DFT results

| Compound | Symmetry | Functional | Result |
|---|---|---|---|
| Ca$_2$SnF$_8$ | C2/m | SevenNet-0 (machine-learned potential) | conventional cell volume 319.8 Å³; number of atoms in the cell 22 |
| AlYO$_3$ | R$\bar{3}$c | MACE-MPA-0 (machine-learned potential) | volume of the unit cell (hexagonal axes) 311.3 Å³; number of atoms in the cell 30 |
| Mg4SnSiO8 | F-43m | rigid-ion Morse (force field) | conventional cell volume (56 atoms) 603.1 Å³; volume per atom 10.77 Å³ |
| Ge$_3$SSe$_2$ | Immm | DFT (PBE) | unit cell volume (12 atoms) 261.9 Å³ |
| Ge$_2$InGaTe$_5$ | P3m1 | DFT (LDA) | unit cell volume 234.7 Å³; number of atoms in the cell 9 |
| Sr2ZrSnO6 | Fm-3m | DFT (PBEsol) | cell volume V 550.0 Å³; number of atoms in the cell 40; volume per atom 13.75 Å³ |
| CaSnSe$_2$ | R$\bar{3}$m | DFT (PBEsol) | cell volume (hexagonal axes) 315.2 Å³; number of formula units Z 3; volume per atom 26.27 Å³ |
| La$_2$NiSb | Pnma | BEEF-vdW | cell volume (16 atoms) 450.0 Å³ |
| Hg4Se3Te | P3m1 | DFT (PBEsol) | conventional cell volume 243.3 Å³; number of atoms in the cell 8; volume per atom 30.41 Å³ |
| Ga3AlN4 | Cm | optB88-vdW | unit cell volume 185.4 Å³; number of atoms in the cell 16 |
| Lu$_5$Sc$_2$NbSn$_{16}$ | P$\bar{1}$ | DFT (r2SCAN) | cell volume V 1158 Å³; number of formula units Z 2 |
| In$_2$Al$_2$As$_3$Sb | Pmm2 | DFT (r2SCAN) | conventional cell volume 216.5 Å³; number of formula units Z 1 |
| Zr$_3$GeO | Cmcm | DFT (r2SCAN) | volume of the unit cell (Z = 4) 335.7 Å³ |
| HfZrTi$_2$N$_4$ | C2/m | DFT (r2SCAN) | cell volume 171.2 Å³; number of atoms in the cell 16 |
| ZrO$_2$ | C2/m | SevenNet-l3i5 (machine-learned potential) | cell volume V (Z = 8) 369.2 Å³ |
| Hf$_3$MoAl$_2$N$_2$ | P3m1 | DFT (PBEsol) | volume of the conventional unit cell 118.2 Å³; number of formula units Z 1 |